Calculated properties

Ir5Mg2Si2Sn in #127; r²SCAN; average Bader charge of Mg 1.68 e; average Bader charge of Ir -1.40 e; average Bader charge of Sn 0.83 e; average Bader charge of Si 1.40 e
HfZrO4 in P21, (102) surface, ending in ZrO over HfO; r²SCAN; surface energy γ 1.51 J/m2
BHf2Pt2Rh4 in #139; r²SCAN; E_f -0.98 eV/atom
La4Ni5Cu2 in P2/m; r²SCAN; imaginary part of the interband dielectric function at 3 eV 16; imaginary part of the interband dielectric function at 5 eV 7.3